Simulation summary

ScRhAu2 (P4/mmm) by PBEsol+DMFT -> Sommerfeld parameter γ 1.852 mJ/(mol K²)
V₃In (Pm3̄n), lattice fixed to that of Ta₃In by PBEsol+DMFT -> Sommerfeld parameter γ 73.44 mJ/(mol K²)
ZrNbMn₂ (Fm3̄m) by PBEsol+DMFT -> Sommerfeld parameter γ 13.668 mJ/(mol K²)
D022 vanadium trialuminide (VAl3), [100] axis strained uniaxially by +1.6% by PBEsol+DMFT -> Sommerfeld parameter γ 2.876 mJ/(mol K²)
NiCo₃Al₄ (Cmmm) by PBEsol+DMFT -> Sommerfeld parameter γ 14.904 mJ/(mol K²)
rutile vanadium(IV) oxide (VO2), applied [110]–[001] shear of +1.2% by PBEsol+DMFT -> Sommerfeld parameter γ 21.237 mJ/(mol K²)
SrRh2Sn2 (Fmmm) by PBEsol+DMFT -> Sommerfeld parameter γ 4.575 mJ/(mol K²)
Cr₆CoRh (Pm3̄), (1+1) SL by PBEsol+DMFT -> Sommerfeld parameter γ 50.048 mJ/(mol K²)
CsRh₂As₂(101) (I4/mmm), slab thickness = 7.7 Å by PBEsol+DMFT -> Sommerfeld parameter γ 11.740 mJ/(mol K²)
WNbO₄ (I4₁md) by PBEsol+DMFT -> Sommerfeld parameter γ 5.808 mJ/(mol K²)
TiAg (I41/amd) by PBEsol+DMFT -> Sommerfeld parameter γ 14.992 mJ/(mol K²)
Co₂NiAl(100) (I4̄m2), slab thickness = 5.4 Å by PBEsol+DMFT -> Sommerfeld parameter γ 57.20 mJ/(mol K²)
Y₃Ru₂In (P4/mmm), [100] axis strained uniaxially by -1% by PBEsol+DMFT -> Sommerfeld parameter γ 8.136 mJ/(mol K²)
TiGe (P-6m2) by PBEsol+DMFT -> Sommerfeld parameter γ 18.124 mJ/(mol K²)
V₄Mo (R3̄m) by PBEsol+DMFT -> Sommerfeld parameter γ 22.425 mJ/(mol K²)
dititanium carbide (Ti2C) (P3̄m1) by PBEsol+DMFT -> Sommerfeld parameter γ 4.845 mJ/(mol K²)
Sr2RhGa6 (P-3m1) by PBEsol+DMFT -> Sommerfeld parameter γ 10.944 mJ/(mol K²)
HfNiP (P63/mmc) by PBEsol+DMFT -> Sommerfeld parameter γ 4.377 mJ/(mol K²)
SnV2S6 (C2/m) by PBEsol+DMFT -> Sommerfeld parameter γ 34.704 mJ/(mol K²)
Nb₄C₅ (I4/m) by PBEsol+DMFT -> Sommerfeld parameter γ 7.947 mJ/(mol K²)
Ta₂Ir₅Fe (Amm2) by PBEsol+DMFT -> Sommerfeld parameter γ 18.896 mJ/(mol K²)
tetragonal SrCuO₂, (001) biaxial strain, ε = -1.6% by PBEsol+DMFT -> Sommerfeld parameter γ 2.772 mJ/(mol K²)
BaRuFeS₆ (P6̄m2) by PBEsol+DMFT -> Sommerfeld parameter γ 6.822 mJ/(mol K²)
ScFeAl₂(110) (P4/mmm), slab thickness = 4.1 Å by PBEsol+DMFT -> Sommerfeld parameter γ 47.72 mJ/(mol K²)